| Compound | Space group | Case | Method | Remark | Result |
|---|---|---|---|---|---|
| Ni2MnTi3(PO4)6 | R3 | - | r²SCAN+U | - | highest phonon frequency 1278 cm-1; highest longitudinal phonon frequency at gamma 1278 cm-1; mean phonon frequency 491 cm-1; Debye temperature of the mean phonon frequency 941 K; widest phonon gap 209 cm-1; zero point energy 91.3 meV/atom |
| CsNbP2O8 | C2/m | Br_O (site 3 of 3), sublattice concentration 1/24 | HSE06 hybrid DFT | - | calculated widest gap near the Fermi level 2.856 eV; calculated gap between filled and empty levels 1.683 eV; net spin moment of the cell 1 μB; largest spin moment on one atom 0.535 μB |
| C16H32N2O9 | C2 | - | r²SCAN+rVV10 | - | energy above hull 165 meV/atom; cohesive energy 4.37 eV/atom; density 1.59 g/cm³ |
| HfZrCo2Zn | Imm2 | - | r2SCAN meta-GGA | - | mean Bader basin volume (Hf) 15.0 Å³; mean Bader basin volume (Zr) 14.5 Å³; mean Bader basin volume (Co) 16.7 Å³; mean Bader basin volume (Zn) 15.2 Å³ |
| Hf2Pd | Fd-3m | neutral V_Pd, palladium-rich, 24 atoms/cell | r²SCAN+SOC | - | defect formation energy 3.12 eV |
| Ag2BiSbSe4 | Imma | Te_Sb | r²SCAN with HSE06 band edges | further charges may be stable | zero phonon line (hole capture at charge 0) 0.41 eV; relaxation energy (hole capture at charge 0) 0.15 eV; mean phonon energy (hole capture at charge 0) 12 meV; lower bound on the Huang Rhys factor (hole capture at charge 0) 12.9; classical barrier to nonradiative capture (hole capture at charge 0) 0.11 eV; emission peak if radiative (hole capture at charge 0) 0.26 eV |
| Si2N2O(100)/ilmenite-type CaSnO3(0001) interface | - | - | r²SCAN+rVV10 | - | shortest distance across 2.30 Å |
| PdAg4 | C2/m | - | r2SCAN meta-GGA | - | mean interband ε2 from 800 to 2500 nm 3.3 |